Compound  Symmetry  Theory  Remark  Result
TaMoSe  P4/nmm  r²SCAN+rVV10  -  total magnetic moment 0.00 μB/formula unit
Cu2Ge2Te3  P31, no. 144  r²SCAN+rVV10  -  magnetic moment 0.00 μB/formula unit
Pt5Ni7 intermetallic  P2, no. 3  r2SCAN  -  magnetic moment 7.19 μB/formula unit
K2PbCl4 (potassium lead chloride)  Pbam, no. 55  r2SCAN  -  total spin moment per formula unit 0.00 μB
ScCuCr3O8 (scandium copper chromium oxide)  P63mc, no. 186  PBE+U  another spin order may be lower  total magnetic moment 6.01 μB per formula unit
Br3Cl4CsW3  R3, no. 146  r2SCAN  -  total magnetic moment per formula unit 0.00 μ_B
ZrV3O8 (zirconium vanadium oxide)  C2/m, no. 12  PBE  another spin order may be lower  magnetic moment 3.0 μB/formula unit
CaNOY  P4/mmm, no. 123  r2SCAN  -  total spin moment 0.00 μB per formula unit